* Ce6Pt11In14 (space group C2/m): r2SCAN meta-GGA net spin moment (with spin-orbit coupling) 5.72 μB per formula unit